With r2SCAN, we obtain for AgI in F-43m a unit-cell volume (8 atoms) of 284.4 Å³.